Task: estimate the RPA@r2SCAN result for LaRuC2 (space group Amm2).
Answer: energy relative to the Cmcm structure 51.64 meV/atom